DFT results

V3NiPt (Cmcm) was studied in GGA-PBEsol (remark: doubtful: the cell and its end members may not have kept one structure), where its E_mix (ref. V3Ni2 and V3Pt2, both I4/mmm) equals -21.91 meV per atom.